DFT results

Cu3P4S3Br3 [Pnma], Cu vacancy, site 8d at 0.18 0.02 0.47, in equilibrium with the phases into which the crystal would decompose | r2SCAN with HSE06 band edges (remark: further charges may be stable) | defect formation energy of the 0 charge state for EF at the valence band edge: 1.18 eV | defect formation energy of the -1 charge state for EF at the valence band edge: 1.22 eV
ilmenite-type O3TiZn [R-3, No. 148], O vacancy (V_{O}), at the allowed chemical potentials that minimize its formation energy | r2SCAN with HSE06 band edges (remark: further charges may be stable) | defect formation energy of the +2 charge state for EF at the valence band edge: -4.47 eV | defect formation energy of the +1 charge state for EF at the valence band edge: -1.06 eV | defect formation energy of the 0 charge state for EF at the valence band edge: 2.18 eV
As2BaO8Zn2 [P21/c, No. 14], Ba vacancy (V_{Ba}), at the allowed chemical potentials that minimize its formation energy | r2SCAN with HSE06 band edges | defect formation energy of the +1 charge state for EF at the valence band edge: 4.03 eV | defect formation energy of the -1 charge state for EF at the valence band edge: 5.52 eV | defect formation energy of the -2 charge state for EF at the valence band edge: 7.65 eV
Sr2GaAlSe5 [Cmc21], Al vacancy, in the growth that favours it most | r2SCAN+rVV10 with HSE06 band edges (remark: further charges may be stable) | defect formation energy of the -3 charge state for EF at the valence band edge: 4.72 eV
BaMgO2 [Cmcm, No. 63], Mg vacancy (V_{Mg}), at the allowed chemical potentials that minimize its formation energy | r2SCAN with HSE06 band edges | defect formation energy of the +3 charge state for EF at the valence band edge: 1.59 eV | defect formation energy of the +2 charge state for EF at the valence band edge: 1.66 eV | defect formation energy of the +1 charge state for EF at the valence band edge: 2.30 eV | defect formation energy of the -1 charge state for EF at the valence band edge: 3.88 eV | defect formation energy of the -2 charge state for EF at the valence band edge: 5.47 eV
BiRuSe [P21/c, No. 14], Bi vacancy (V_{Bi}), at the allowed chemical potentials that minimize its formation energy | r2SCAN with HSE06 band edges | defect formation energy of the 0 charge state for EF at the valence band edge: 2.60 eV | defect formation energy of the -1 charge state for EF at the valence band edge: 3.24 eV
orthorhombic perovskite CoO3Y, Hf substitutional on Y (Hf_{Y}), reservoirs: phases into which the host would decompose | r2SCAN with HSE06 band edges | defect formation energy of the +1 charge state for EF at the valence band edge: -1.38 eV
BaGe4O9 [P321], Ge vacancy, site 6g at 0.15 0.66 0.59, in the growth that favours it most | r2SCAN with HSE06 band edges | defect formation energy of the -3 charge state for EF at the valence band edge: 14.36 eV | defect formation energy of the -4 charge state for EF at the valence band edge: 17.91 eV